Formula & Symmetry & Method & Result \\
\hline
Al2InN3 & P-3m1, #164 & CHGNet 0.3.0 (machine-learned potential) & conventional cell volume (Z = 1) 60.38 Å³ \\
Zn2CuGaSe4 & Pmm2 & PBEsol & conventional cell volume 177.4 Å³; number of formula units Z 1; volume per atom 22.17 Å³ \\
Au4Cu3Hg & I4/mmm & HSE06 & conventional cell volume 255.2 Å³; number of formula units Z 2 \\
Nb3MoCu2Al6 & P3m1, #156 & PBEsol & conventional cell volume (Z = 1) 175.9 Å³ \\
MoN2 (molybdenum dinitride) & Fd-3m, #227 & HSE06 & conventional cell volume (24 atoms) 597.8 Å³ \\
ThNiPb & F-43m & r²SCAN & conventional cell volume (Z = 4) 290.9 Å³ \\
RaRhCuH6 & P312, #149 & r²SCAN & conventional cell volume 108.3 Å³; number of atoms in the cell 9 \\
Sc5HfZn6 & Cmmm, #65 & r²SCAN & conventional cell volume (Z = 2) 439.6 Å³ \\
Sr2ZnPBi & Cmc21, #36 & SevenNet-l3i5 (machine-learned potential) & conventional cell volume (20 atoms) 587.5 Å³ \\
InGa7O11F2 & C2/m, #12 & r²SCAN & conventional cell volume 926.5 Å³; number of atoms in the cell 84 \\
Li2PbGeSe4 & I-42m, #121 & PET-OMat-S (machine-learned potential) & conventional cell volume 393.2 Å³; number of atoms in the cell 16 \\
Ti3C2Si & P63/mmc, #194 & SCAN+rVV10 & conventional cell volume (12 atoms) 143.4 Å³ \\
Ni8CuAg & P4/m & r²SCAN & conventional cell volume 112.7 Å³; number of formula units Z 1 \\
LiSr24Ca7O32 & R3m, #160 & r²SCAN & conventional cell volume (hexagonal axes) 3153 Å³; number of formula units Z 3 \\
Fe2NiPb & P4/mmm, #123 & LAK & conventional cell volume 62.52 Å³; number of atoms in the cell 4 \\
Li2ZnSi & F-43m, #216 & r²SCAN & conventional cell volume (16 atoms) 216.6 Å³ \\